HSE06 gives NiB₄ (R3̄m) (+1.6% (0001) biaxial strain) a density of states within about 0.2 eV of the Fermi energy of 0.110 states/eV per atom, an E_strained − E_unstrained of 5.025 meV per atom and a mean biaxial stress (tension positive) of 6.841 GPa.
r2SCAN predicts that PtNi₄Mn (Cmmm) has an avg. Bader charge (Mn) of 0.88 e, an avg. Bader charge (Ni) of 0.01 e and an avg. Bader charge (Pt) of -0.94 e.
optB86b-vdW predicts that B₂NP (P4̄m2) (P = 2 GPa) has a lowest zone-centre optic mode frequency (negative when imaginary) of 409.4 1/cm.
HSE06 with spin–orbit coupling gives electrons in Cu2WSe4 (P-42m) a Seebeck coefficient at 900 K and a carrier concentration of 1e+18 cm⁻³ of -694 μV/K, a Seebeck coefficient at 900 K and a carrier concentration of 1e+19 cm⁻³ of -496 μV/K, a Seebeck coefficient at 900 K and a carrier concentration of 1e+20 cm⁻³ of -300 μV/K and a Seebeck coefficient at 900 K and a carrier concentration of 1e+21 cm⁻³ of -121 μV/K.
r2SCAN+rVV10 gives ZnSe (100)/Na₂Se (111), coincidence cell 2 an ideal work of separation (W_sep) of 0.638 J/m^2, a shortest film–substrate distance of 2.43 Å and an interface dipole Δ of 2.19 eV.
r2SCAN+rVV10 predicts that ordered Cs₁.₅Na₀.₅HgCl₄ (P3̄m1) has an electron effective mass in the ab plane of 0.55 mₑ and a c-axis electron effective mass of 0.69 mₑ.
r2SCAN gives Sr₅Ba₇ (C2/m) a bulk modulus of 9 GPa.
r2SCAN gives HfKCs₂OF₅ (I4mm) a conduction-band effective mass of 0.49 mₑ.